Calculated properties

We ran DFT (LDA) on CSi3 (P3m1, No. 156) and found that its unit cell volume (4 atoms) is 56.59 Å³ and its volume per atom is 14.15 Å³.
We ran DFT-r2SCAN on Cu2CdSiSe2S2 (C2) and found that its unit cell volume is 329.9 Å³, its number of formula units Z is 2 and its volume per atom is 20.62 Å³.